NaMn2Sb3O6 (C2/m) was studied in r2SCAN+U, where its cell volume equals 340.8 Å³ and its number of formula units Z equals 2.